Calculated properties

ordered Ba0.25Sr0.75HgIn [Pm], keeping the BaSr3Zn4In4 lattice
functional: PBEsol
DOS near E_F (about ±0.4 eV): 0.476 states/eV per atom

NiRu2W [P4/mmm], neutral nickel antisite on the tungsten site, 32-atom simulation cell
functional: r2SCAN
DOS near E_F (about ±0.4 eV): 0.789 states/eV per atom

Ti2CdAu [P4mm], 1 + 1 superlattice
functional: PBEsol
remark: doubtful: the average over energy may be far from the value at the Fermi level itself, and can even change the other way
DOS near E_F (about ±0.4 eV): 0.795 states/eV per atom

ThSi2-type Si2Y [I41/amd], potassium replacing yttrium, 25% K doping
functional: LDA
DOS near E_F (about ±0.4 eV): 0.367 states/eV per atom

RhTiV [P2/c], under 20 GPa
functional: PBEsol
DOS near E_F (about ±0.4 eV): 0.938 states/eV per atom

ordered GeS0.5Se0.5 [P3m1], bismuth replacing selenium, on 1 of 9 sublattice sites
functional: r2SCAN+rVV10
DOS near E_F (about ±0.4 eV): 0.117 states/eV per atom

C2SiTa2Zr [P63mc]
functional: HISS
DOS near E_F (about ±0.4 eV): 0.282 states/eV per atom

Ta4RhCu3Al4 [Amm2], at 10 GPa
functional: r2SCAN
DOS near E_F (about ±0.4 eV): 0.567 states/eV per atom

CoO2Pt delafossite, copper replacing platinum, on 1 of 7 sublattice sites
functional: PBEsol
remark: doubtful: the average over energy may be far from the value at the Fermi level itself, and can even change the other way
DOS near E_F (about ±0.4 eV): 0.269 states/eV per atom

layered LiMoO2 [R-3m], neutral vacancy on the lithium sublattice, 28-atom simulation cell
functional: TM
remark: doubtful: a reported test of magnetic order or of stability may not show what is said of it
DOS near E_F (about ±0.4 eV): 0.340 states/eV per atom

Al2Co3Fe3V4 [I4/mmm]
functional: r2SCAN
remark: doubtful
DOS near E_F (about ±0.4 eV): 0.614 states/eV per atom
spin polarization around the Fermi energy: 57.40 %
largest on-site spin moment: 1.631 Bohr magnetons
mixing enthalpy with respect to P4/mmm V2Fe3Al and P4/mmm V2Co3Al: 18.34 meV atom⁻¹

ordered Ta0.5Nb0.5W0.5Mo0.5 [Cmmm]
functional: PBEsol
DOS near E_F (about ±0.4 eV): 0.714 states/eV per atom
E − E(P4mm ordering): 0.692 meV atom⁻¹

Al3HfNiRh2Zr2 [Cm]
functional: HSE06
DOS near E_F (about ±0.4 eV): 0.425 states/eV per atom

La4PS3 [I4/mmm]
functional: HSE06
DOS near E_F (about ±0.4 eV): 0.373 states/eV per atom
arithmetic mean of the Voigt and Reuss shear moduli: 48.61 GPa
E_Hill: 122.4 GPa
elastic stiffness coefficient c11: 204.4 GPa
elastic stiffness coefficient c12: 26.10 GPa
elastic stiffness coefficient c13: 24.56 GPa

NiIn5 [I4/mcm]
functional: vdW-DF3-opt2
DOS near E_F (about ±0.4 eV): 0.366 states/eV per atom

CrV2ScN [P4/mmm]
functional: r2SCAN
remark: doubtful: the cells may be in different spin or electronic states, so their differences needn't come from the stated change
DOS near E_F (about ±0.4 eV): 1.002 states/eV per atom
highest zone-center phonon frequency of the computed cell: 651.4 cm⁻¹